Simulation summary

We ran r²SCAN+U+rVV10 on MnIF2 (space group C2/m) and found that its cell volume V is 152.4 Å³ and its number of formula units Z is 2.

When Sn4Se7S (space group No. 1) is calculated with PBEsol, the volume of the unit cell is 359.8 Å³ and the number of formula units Z is 1.

When Mg3SbAs (space group Cmme) is calculated with r2SCAN, the cell volume V is 519.7 Å³, the number of atoms in the cell is 20 and the volume per atom is 25.99 Å³.

When EuMn2P2 (space group P-3m1) is calculated with HSE12s (remark: doubtful), the volume of the conventional unit cell (Z = 1) is 113.2 Å³.